r2SCAN meta-GGA predicts that LaCo$_3$Sn$_2$ in P6$_3$/mmc has an interband ε2 (0.5 eV) of 60, an interband ε2 (0.75 eV) of 41, an interband ε2 (1 eV) of 42, an interband ε2 (1.25 eV) of 30, an interband ε2 (1.5 eV) of 24 and an interband ε2 (2 eV) of 13.
r2SCAN meta-GGA predicts that La3Ag2Ga3 in Cmcm has an interband ε2 (0.5 eV) of 58, an interband ε2 (0.75 eV) of 42, an interband ε2 (1 eV) of 36, an interband ε2 (1.25 eV) of 26, an interband ε2 (1.5 eV) of 22 and an interband ε2 (2 eV) of 19.
r2SCAN meta-GGA predicts that Y$_2$PdPt$_2$ in P4/mbm has an interband ε2 (3 eV) of 13 and an interband ε2 (5 eV) of 7.7.
r2SCAN meta-GGA predicts that LaTc2Si2B in P4/mmm has an interband ε2 (3 eV) of 11 and an interband ε2 (5 eV) of 12.
r2SCAN meta-GGA gives CaMg$_4$Ge$_3$ in P4/mmm an interband ε2 (0.5 eV) of 2.4, an interband ε2 (0.75 eV) of 1.9, an interband ε2 (1 eV) of 2.4, an interband ε2 (1.25 eV) of 4.2, an interband ε2 (1.5 eV) of 7.3 and an interband ε2 (2 eV) of 17.
r2SCAN meta-GGA gives ReCoB in Pnma an interband ε2 (3 eV) of 21 and an interband ε2 (5 eV) of 12.
r2SCAN meta-GGA predicts that CaMg2In3 in P63/mmc has an interband ε2 (0.5 eV) of 85, an interband ε2 (0.75 eV) of 93, an interband ε2 (1 eV) of 81, an interband ε2 (1.25 eV) of 51, an interband ε2 (1.5 eV) of 46 and an interband ε2 (2 eV) of 20.
r2SCAN meta-GGA predicts that Pd$_2$PtSb$_4$ in C2/m has an interband ε2 (3 eV) of 12 and an interband ε2 (5 eV) of 6.1.
r2SCAN meta-GGA gives MgTiPt$_2$Bi$_2$ in I$\bar{4}$2d an interband ε2 (3 eV) of 16 and an interband ε2 (5 eV) of 10.
r2SCAN meta-GGA predicts that V$_5$Re$_4$ in I4/mmm has an interband ε2 (0.5 eV) of 53, an interband ε2 (0.75 eV) of 43, an interband ε2 (1 eV) of 38, an interband ε2 (1.25 eV) of 33, an interband ε2 (1.5 eV) of 29 and an interband ε2 (2 eV) of 24.
r2SCAN meta-GGA gives MnRh$_3$Zn$_4$ in P4/mmm an interband ε2 (3 eV) of 12 and an interband ε2 (5 eV) of 4.9.
r2SCAN meta-GGA predicts that Pt$_8$CuGa$_2$ in C2/m has an interband ε2 (0.5 eV) of 101, an interband ε2 (0.75 eV) of 62, an interband ε2 (1 eV) of 59, an interband ε2 (1.25 eV) of 48, an interband ε2 (1.5 eV) of 36 and an interband ε2 (2 eV) of 23.
r2SCAN meta-GGA predicts that Ba2PdPt2 in C2/c has an interband ε2 (3 eV) of 11 and an interband ε2 (5 eV) of 6.4.
r2SCAN meta-GGA gives ZrSe in Pnma an interband ε2 (0.5 eV) of 26, an interband ε2 (0.75 eV) of 25, an interband ε2 (1 eV) of 29, an interband ε2 (1.25 eV) of 25, an interband ε2 (1.5 eV) of 20 and an interband ε2 (2 eV) of 15.
r2SCAN+rVV10 gives AgTe$_2$Se$_3$ in I4/mmm an interband ε2 (3 eV) of 11 and an interband ε2 (5 eV) of 2.9.
r2SCAN meta-GGA predicts that Rh3GaB in P63/mmc has an interband ε2 (0.5 eV) of 25, an interband ε2 (0.75 eV) of 48, an interband ε2 (1 eV) of 44, an interband ε2 (1.25 eV) of 24, an interband ε2 (1.5 eV) of 26 and an interband ε2 (2 eV) of 26.
r2SCAN meta-GGA gives rock salt InSe an interband ε2 (0.5 eV) of 0.00, an interband ε2 (0.75 eV) of 0.00, an interband ε2 (1 eV) of 0.00, an interband ε2 (1.25 eV) of 0.00, an interband ε2 (1.5 eV) of 0.00 and an interband ε2 (2 eV) of 0.00.
r2SCAN meta-GGA gives Nb$_8$Zn in I4/mmm an interband ε2 (3 eV) of 17 and an interband ε2 (5 eV) of 16.
r2SCAN meta-GGA predicts that La$_2$RuIn$_8$ in P4/mmm has an interband ε2 (0.5 eV) of 58, an interband ε2 (0.75 eV) of 44, an interband ε2 (1 eV) of 42, an interband ε2 (1.25 eV) of 41, an interband ε2 (1.5 eV) of 35 and an interband ε2 (2 eV) of 22.
r2SCAN meta-GGA predicts that Sc$_4$PdSnO in Cmcm has an interband ε2 (0.5 eV) of 36, an interband ε2 (0.75 eV) of 35, an interband ε2 (1 eV) of 30, an interband ε2 (1.25 eV) of 18, an interband ε2 (1.5 eV) of 17 and an interband ε2 (2 eV) of 21.
r2SCAN meta-GGA predicts that Ti$_4$SiC$_2$Sb in P$\bar{6}$m2 has an interband ε2 (3 eV) of 12 and an interband ε2 (5 eV) of 11.
r2SCAN meta-GGA predicts that Hf$_2$PtGa$_2$ in P4/mbm has an interband ε2 (3 eV) of 16 and an interband ε2 (5 eV) of 10.
r2SCAN meta-GGA gives SrPt$_6$Au$_6$ in Immm an interband ε2 (3 eV) of 9.6 and an interband ε2 (5 eV) of 6.4.
r2SCAN meta-GGA predicts that tetragonal Pd9AuTe2 in P4/mmm has an interband ε2 (3 eV) of 11 and an interband ε2 (5 eV) of 5.2.
r2SCAN+rVV10 gives La8PSe4S3 in R-3m an interband ε2 (0.5 eV) of 45, an interband ε2 (0.75 eV) of 30, an interband ε2 (1 eV) of 9.8, an interband ε2 (1.25 eV) of 4.4, an interband ε2 (1.5 eV) of 2.5 and an interband ε2 (2 eV) of 1.7.
r2SCAN meta-GGA predicts that ScNi$_2$B$_2$ in C2/c has an interband ε2 (0.5 eV) of 48, an interband ε2 (0.75 eV) of 35, an interband ε2 (1 eV) of 31, an interband ε2 (1.25 eV) of 24, an interband ε2 (1.5 eV) of 20 and an interband ε2 (2 eV) of 17.
r2SCAN+rVV10 predicts that LaIn$_2$Bi$_3$ in Cmmm has an interband ε2 (0.5 eV) of 125, an interband ε2 (0.75 eV) of 89, an interband ε2 (1 eV) of 67, an interband ε2 (1.25 eV) of 55, an interband ε2 (1.5 eV) of 39 and an interband ε2 (2 eV) of 24.
r2SCAN meta-GGA predicts that Ni4Ga3Al in P4/mmm has an interband ε2 (3 eV) of 8.3 and an interband ε2 (5 eV) of 7.3.
r2SCAN meta-GGA predicts that La$_3$Mg$_2$Ga$_9$ in Immm has an interband ε2 (3 eV) of 19 and an interband ε2 (5 eV) of 6.7.
r2SCAN meta-GGA gives Ni5InTe in P4/mmm an interband ε2 (3 eV) of 7.8 and an interband ε2 (5 eV) of 7.3.
r2SCAN meta-GGA gives Ti$_2$VW in F$\bar{4}$3m an interband ε2 (3 eV) of 17 and an interband ε2 (5 eV) of 13.
r2SCAN meta-GGA predicts that ScMg$_3$Pt$_{12}$ in P4/mmm has an interband ε2 (3 eV) of 14 and an interband ε2 (5 eV) of 6.5.